DFT results

Task: estimate the PBEsol result for c-Zr3N4 (I-43d).
Answer: cell volume (28 atoms) 301.5 Å³ and volume per atom 10.77 Å³

Task: estimate the r²SCAN result for intermetallic CsRbAgBi (P2$_1$/m).
Answer: volume of the conventional unit cell 336.1 Å³ and number of atoms in the cell 8

Task: estimate the r²SCAN+U result for the magnesium scandium vanadium oxide MgScV$_2$O$_6$ (P1).
Answer: cell volume V 103.4 Å³, number of atoms in the cell 10 and volume per atom 10.34 Å³

Task: estimate the r²SCAN+rVV10 result for Ag$_2$InS$_2$I (Cmc2$_1$).
Answer: unit-cell volume (24 atoms) 626.2 Å³ and volume per atom 26.09 Å³

Q: What does LDA give for GeSb$_2$Te$_4$ (I$\bar{4}$m2)?
A: The volume of the unit cell (Z = 2) is 422.6 Å³.

Q: What does r²SCAN give for Mg3CuGa3 (C2/m)?
A: The unit cell volume is 510.2 Å³, the number of formula units Z is 4 and the volume per atom is 18.22 Å³.

Task: estimate the LDA result for Sn2GeBr6 (P-31m).
Answer: volume of the conventional unit cell 270.9 Å³ and number of atoms in the cell 9

Q: What does r²SCAN give for ordered W$_{0.75}$Mo$_{0.25}$O$_2$ (P2)?
A: The cell volume V is 130.4 Å³ and the number of atoms in the cell is 12.

Task: estimate the r²SCAN+rVV10 result for Ba6AsTe2I3 (C2/m).
Answer: cell volume (Z = 2) 1004 Å³

Q: What does r²SCAN give for the platinum silicide Pt$_5$Si (P$\bar{1}$)?
A: The cell volume V (6 atoms) is 91.07 Å³ and the volume per atom is 15.18 Å³.

Q: What does HSE06 give for LaLiSTe (R$\bar{3}$m)?
A: The unit-cell volume (hexagonal axes) is 662.8 Å³ and the number of atoms in the cell is 24.

Task: estimate the PBE+U result for KMnVO4 (Pnma).
Answer: unit cell volume (28 atoms) 406.6 Å³

Q: What does r²SCAN+D3(BJ) give for C$_8$H$_{10}$Se$_4$ (P2$_1$)?
A: The unit cell volume (Z = 2) is 547.5 Å³.

Q: What does r²SCAN give for Li$_6$MgHf$_2$Zr$_2$N$_8$ (R$\bar{3}$m)?
A: The volume of the unit cell (hexagonal axes) is 585.4 Å³ and the number of atoms in the cell is 57.

Task: estimate the SevenNet-0 (machine-learned potential) result for intermetallic CoNi$_3$Cu$_8$ (Pm$\bar{3}$m).
Answer: unit cell volume 170.4 Å³ and number of formula units Z 1

Q: What does r²SCAN+U give for the cesium uranium tantalum oxide Cs$_2$U$_3$TaO$_{12}$ (C2/m)?
A: The unit cell volume (36 atoms) is 666.7 Å³.